1. C11H19NO in #2: r²SCAN+rVV10 hole mass along the a-axis 3.0 mₑ, effective mass of holes at 10° to the b-axis 5.1 mₑ
2. SnTe in #194: r²SCAN+rVV10 compression modulus 43 GPa [lab value: SnTe (rock-salt, Fm-3m): bulk modulus = 42 GPa]
3. LaAg3S3 in #148: harmonic phonons in HSE06 (as a correction to r²SCAN's) ⟨ω_ph⟩ (HSE06) 135 cm-1, HSE06 zero-point energy 25.2 meV atom⁻¹, phonon ω_min over cell-doubling q (HSE06, < 0 if imaginary) 33 cm-1, highest HSE06 phonon frequency 295 cm-1, average Ag force constant calculated with the HSE06 hybrid functional 35.7 N/m
4. Cd3ZnS4 in #160: PBEsol (remark: doubtful) average high-frequency dielectric constant 6.377, polarization-averaged long-wavelength refractive index 2.525
5. Ca2CoCuO4 in Cmmm: r2SCAN (remark: doubtful) cell length a 6.421 angstrom, b-axis length 9.434 angstrom, c-axis lattice parameter 3.141 angstrom, calculated density 4.654 g/cm^3, mean distance to the closest neighbouring atom 2.059 angstrom
6. Sn2NiF6 in #147: r²SCAN+rVV10 (remark: without LO-TO splitting) highest optical phonon frequency at Γ 431 cm-1
7. Ba(BF4)2 in #12: r2SCAN total (electronic + ionic) dielectric constant 6.6
8. C12H14CuF3O2 in #2: r²SCAN+rVV10 hole eff. mass (6° from [111]) 6.3 mₑ, effective hole mass along a direction 5° from the a axis 15 mₑ, hole eff. mass (7° from [01−1]) 24 mₑ
9. Cu2BeGeTe4 in I-4, (103) surface, ending in Cu over Te, from the bulk band edges: r²SCAN+rVV10 surface electron affinity χ 5.10 eV
10. Sr2Ir4GaSi3 in P-4m2: r2SCAN ΔH_f -0.85 eV atom⁻¹
11. W5NiIr4 in P4/mmm: r2SCAN ρλ product along the least favorable axis 19.1 ×10⁻¹⁶ Ω m²
12. Sc6AgZn3 in #11: r2SCAN Sc–Ag nearest-neighbor distance 2.72 angstrom, Sc–Zn nearest-neighbor distance 2.73 angstrom, Sc–Sc nearest-neighbor distance 2.94 angstrom
13. Cs2IrS2 in #71: r²SCAN+rVV10 net magnetic moment μ 0.00 μ_B/atom
14. RbLiGeF6 in #149: PBEsol elastic constant C33 47.56 GPa, elastic constant C44 15.24 GPa, Voigt-Reuss-Hill Poisson ratio ν_VRH 0.296, polycrystalline P-wave velocity 3.818 km s⁻¹, polycrystalline transverse sound velocity 2.057 km s⁻¹, elastic-constant Debye temperature T_D 274.4 K
15. SrB2C2 in #140: r²SCAN shifted to the HSE06 gap calculated absorption onset relative to the band gap 0.97 eV, E_onset (direct absorption, α = 10/μm) 1.87 eV, absorption coefficient at 589 nm from direct transitions 80 per μm, ideal solar cell efficiency for a 0.5 μm thick absorber with direct absorption only 10.5 %
16. WPt8 in #139: BEEF-vdW (remark: without LO-TO splitting) highest optical phonon frequency at Γ 171 cm-1
17. Ba2CaO2F2 in #139: r2SCAN calculated E_gap 3.28 eV
18. PbMgSeTe in #160: PBEsol softest optical mode frequency at q = 0 (negative if unstable) 64.04 cm-1
19. ScNi2B in P6222: r2SCAN stiffness coefficient c11 265 GPa, stiffness coefficient c12 124 GPa, stiffness coefficient c13 133 GPa, stiffness coefficient c33 212 GPa, stiffness coefficient c44 66.2 GPa
20. La5AuAl19 in #107: r2SCAN plasma energy ħω_p 3.10 eV, r.m.s. Fermi speed 3.89 ×10⁵ m/s, bulk resistivity × electron mean free path 22.6 ×10⁻¹⁶ Ω m², minimum plasma frequency 2.62 eV, largest intraband plasma frequency 3.32 eV, ρλ along the most favorable axis 20.2 ×10⁻¹⁶ Ω m²
21. NbVPd4 in #47: r2SCAN ΔH_f -0.37 eV atom⁻¹
22. Sc6BiAs2Se3 in C2/m: HSE06 cell volume per atom 21.3 Å³/atom
23. PbVO2(SeO3)F in #61, r2SCAN-optimized structure: HSE06 calculated E_gap 4.05 eV [lab value: PbVO2(SeO3)F (orthorhombic): band gap = 2.69 eV]
24. LaYF6 in #84: r2SCAN dimensionless Fröhlich hole–phonon coupling constant 14.9, averaged LO-phonon energy E_LO 35 meV